Crystal & Space group & System & Functional & Remark & Highest zone-center phonon [cm⁻¹] \\
\hline
monoclinic Mn$_{3}$(PO$_{4}$)$_{2}$ & P2$_{1}$/c & - & r2SCAN+U & without LO-TO splitting & 1121 \\
tetragonal AgCuHgSiTe$_{4}$ & I-4 & - & r2SCAN & without LO-TO splitting & 342 \\
trigonal TaNbSiC$_{3}$ & P3m1 & - & PBEsol & without LO-TO splitting & 718 \\
Sn3SSe5 & R3 & +1.2% shear strain between [1-100] and [11-20] & r2SCAN+D3(BJ) & without LO-TO splitting & 293 \\
cubic CoSc$_{2}$O$_{4}$ & Fd-3m & - & r2SCAN+U & without LO-TO splitting & 635 \\
LuRhO3 & Pnma & - & r2SCAN & without LO-TO splitting & 617 \\
trigonal Ti$_{6}$O & P-31m & -2% biaxial strain in the (11-20) plane & r2SCAN & without LO-TO splitting & 532 \\
orthorhombic BaAgCuSe$_{2}$ & Cmme & - & PBEsol & without LO-TO splitting & 301 \\